Calculated properties

With r2SCAN+U, we obtain for MoBO₃ (P6₃22) a net magnetisation per formula unit of 0.00 Bohr magnetons.
With r²SCAN, we obtain for ScTi₂Ir₂B₂ (scandium titanium iridium boride) (Cmmm) a total magnetic moment of 0.00 μB/formula unit.